DFT results

* Sr2CaGa in Cmcm: r2SCAN density 3.00 g/cm³, cohesive energy 2.37 eV/atom